tetragonal Zn4Ir (I4/m) was studied in r2SCAN, where its distance to the convex hull equals 38 meV per atom, its cohesive energy (E_coh) equals 2.81 eV per atom, its D(EF) equals 0.31 per eV per atom, its band value of the electronic specific heat coefficient equals 3.60 mJ/(mol K²), its density equals 10.96 g cm⁻³ and its energy of formation including the spin-orbit interaction equals -0.204 eV per atom.
rhombohedral La2SeS (R-3m) was studied in r2SCAN+rVV10, where its distance to the convex hull equals 0.0 meV per atom, its cohesive energy (E_coh) equals 5.93 eV per atom, its D(EF) equals 0.49 per eV per atom, its band value of the electronic specific heat coefficient equals 4.56 mJ/(mol K²) and its density equals 6.05 g cm⁻³.
Within r2SCAN, Sc5Mg4Cu (P4/mmm) is found to have a distance to the convex hull of 17 meV per atom, a cohesive energy (E_coh) of 3.16 eV per atom, a D(EF) of 0.81 per eV per atom, a band value of the electronic specific heat coefficient of 19.1 mJ/(mol K²) and a density of 2.91 g cm⁻³.
Within r2SCAN, orthorhombic AgCo2La4 (Cmcm) is found to have a distance to the convex hull of 76 meV per atom, a cohesive energy (E_coh) of 4.05 eV per atom, a D(EF) of 0.78 per eV per atom, a band value of the electronic specific heat coefficient of 12.88 mJ/(mol K²) and a density of 6.98 g cm⁻³.
Within r2SCAN, tetragonal AuCu5Pt2 (I4/mmm) is found to have a distance to the convex hull of 27 meV per atom, a cohesive energy (E_coh) of 4.40 eV per atom, a D(EF) of 0.30 per eV per atom, a band value of the electronic specific heat coefficient of 5.60 mJ/(mol K²), a density of 14.11 g cm⁻³ and an energy of formation including the spin-orbit interaction of -0.114 eV per atom.
Within r2SCAN, Pt14CuGe (Cmmm) is found to have a distance to the convex hull of 45 meV per atom, a cohesive energy (E_coh) of 5.53 eV per atom, a D(EF) of 0.86 per eV per atom, a band value of the electronic specific heat coefficient of 32.3 mJ/(mol K²), a density of 19.56 g cm⁻³ and an energy of formation including the spin-orbit interaction of -0.061 eV per atom.
Within r2SCAN, tetragonal Sc4CO2N (I4/mmm) is found to have a distance to the convex hull of 25 meV per atom, a cohesive energy (E_coh) of 6.73 eV per atom, a D(EF) of 0.18 per eV per atom, a band value of the electronic specific heat coefficient of 3.36 mJ/(mol K²) and a density of 4.31 g cm⁻³.
Within r2SCAN, hexagonal Sc4C2SbS (P-6m2) is found to have a distance to the convex hull of 1 meV per atom, a cohesive energy (E_coh) of 5.82 eV per atom, a D(EF) of 0.16 per eV per atom, a band value of the electronic specific heat coefficient of 2.96 mJ/(mol K²), a density of 4.45 g cm⁻³ and an energy of formation including the spin-orbit interaction of -1.214 eV per atom.
monoclinic Ga2Au4Mg3 (C2/m) was studied in r2SCAN, where its distance to the convex hull equals 35 meV per atom, its cohesive energy (E_coh) equals 3.17 eV per atom, its D(EF) equals 0.27 per eV per atom, its band value of the electronic specific heat coefficient equals 5.67 mJ/(mol K²), its density equals 10.29 g cm⁻³ and its energy of formation including the spin-orbit interaction equals -0.462 eV per atom.
monoclinic Al4Au2Sr3 (C2/m) was studied in r2SCAN, where its distance to the convex hull equals 39 meV per atom, its cohesive energy (E_coh) equals 3.47 eV per atom, its D(EF) equals 0.48 per eV per atom, its band value of the electronic specific heat coefficient equals 10.26 mJ/(mol K²), its density equals 5.40 g cm⁻³ and its energy of formation including the spin-orbit interaction equals -0.534 eV per atom.
Within r2SCAN, LaIn2Ga2 (I4/mmm) is found to have a distance to the convex hull of 53 meV per atom, a cohesive energy (E_coh) of 3.36 eV per atom, a D(EF) of 0.40 per eV per atom, a band value of the electronic specific heat coefficient of 4.75 mJ/(mol K²) and a density of 7.12 g cm⁻³.
Within r2SCAN, monoclinic Ga2Zn5Ag5 (C2/m) is found to have a distance to the convex hull of 55 meV per atom, a cohesive energy (E_coh) of 2.27 eV per atom, a D(EF) of 0.24 per eV per atom, a band value of the electronic specific heat coefficient of 6.6 mJ/(mol K²) and a density of 8.85 g cm⁻³.
Within r2SCAN, K3CdF6 (P21/c) is found to have a distance to the convex hull of 20 meV per atom, a cohesive energy (E_coh) of 3.42 eV per atom, a D(EF) of 0.96 per eV per atom, a band value of the electronic specific heat coefficient of 22.6 mJ/(mol K²) and a density of 3.19 g cm⁻³.
Within r2SCAN, Nb2Mn3Ru (P63/mmc) is found to have a distance to the convex hull of 0.0 meV per atom, a cohesive energy (E_coh) of 4.96 eV per atom, a D(EF) of 0.81 per eV per atom, a band value of the electronic specific heat coefficient of 11.40 mJ/(mol K²) and a density of 8.46 g cm⁻³.
tetragonal InCuPd4P (P4/mmm) was studied in r2SCAN, where its distance to the convex hull equals 33 meV per atom, its cohesive energy (E_coh) equals 4.20 eV per atom, its D(EF) equals 0.29 per eV per atom, its band value of the electronic specific heat coefficient equals 4.83 mJ/(mol K²) and its density equals 9.91 g cm⁻³.
Within r2SCAN, cubic CoV6Ge (Pm-3) is found to have a distance to the convex hull of 39 meV per atom, a cohesive energy (E_coh) of 4.81 eV per atom, a D(EF) of 1.25 per eV per atom, a band value of the electronic specific heat coefficient of 23.52 mJ/(mol K²) and a density of 7.07 g cm⁻³.
Within r2SCAN, orthorhombic Al2Au8Cu3 (Cmmm) is found to have a distance to the convex hull of 60 meV per atom, a cohesive energy (E_coh) of 3.68 eV per atom, a D(EF) of 0.32 per eV per atom, a band value of the electronic specific heat coefficient of 9.8 mJ/(mol K²), a density of 13.65 g cm⁻³ and an energy of formation including the spin-orbit interaction of -0.135 eV per atom.
Within r2SCAN, Bi3TiO7 (C2221) is found to have a distance to the convex hull of 68 meV per atom, a cohesive energy (E_coh) of 4.61 eV per atom, a D(EF) of 0.38 per eV per atom, a band value of the electronic specific heat coefficient of 9.9 mJ/(mol K²), a density of 8.48 g cm⁻³ and an energy of formation including the spin-orbit interaction of -1.615 eV per atom.
trigonal AlZn2Ni3 (P-3m1) was studied in r2SCAN, where its distance to the convex hull equals 11 meV per atom, its cohesive energy (E_coh) equals 3.80 eV per atom, its D(EF) equals 0.54 per eV per atom, its band value of the electronic specific heat coefficient equals 7.68 mJ/(mol K²) and its density equals 7.95 g cm⁻³.
Within r2SCAN, orthorhombic Ga3YLa (Cmcm) is found to have a distance to the convex hull of 5 meV per atom, a cohesive energy (E_coh) of 4.11 eV per atom, a D(EF) of 0.39 per eV per atom, a band value of the electronic specific heat coefficient of 4.60 mJ/(mol K²) and a density of 6.06 g cm⁻³.
orthorhombic Zn5Y6 (Immm) was studied in r2SCAN, where its distance to the convex hull equals 69 meV per atom, its cohesive energy (E_coh) equals 3.20 eV per atom, its D(EF) equals 1.08 per eV per atom, its band value of the electronic specific heat coefficient equals 28.0 mJ/(mol K²) and its density equals 5.37 g cm⁻³.
Within r2SCAN, hexagonal GaIn2Y6 (P-62m) is found to have a distance to the convex hull of 0.0 meV per atom, a cohesive energy (E_coh) of 4.12 eV per atom, a D(EF) of 0.59 per eV per atom, a band value of the electronic specific heat coefficient of 12.60 mJ/(mol K²) and a density of 5.36 g cm⁻³.
diamond cubic Sn was studied in r2SCAN, where its distance to the convex hull equals 0.0 meV per atom, its cohesive energy (E_coh) equals 3.26 eV per atom, its D(EF) equals 0.015 per eV per atom, its band value of the electronic specific heat coefficient equals 0.03 mJ/(mol K²) and its density equals 5.57 g cm⁻³. As measured, Sn (Fd-3m) has a cohesive energy of 303.5 kJ/mol (grey tin, diamond, standard enthalpy of atomisation) and a density of 5.77 g/cm³ (α (gray tin, diamond cubic)). As measured, Sn (phase not stated) has a Sommerfeld coefficient of 1.78 mJ/(mol K²) (extrapolated to 0 K).
Within r2SCAN, rhombohedral Cu2Ir3 (R-3m) is found to have a distance to the convex hull of 73 meV per atom, a cohesive energy (E_coh) of 5.76 eV per atom, a D(EF) of 0.77 per eV per atom, a band value of the electronic specific heat coefficient of 9.10 mJ/(mol K²), a density of 17.51 g cm⁻³ and an energy of formation including the spin-orbit interaction of 0.061 eV per atom.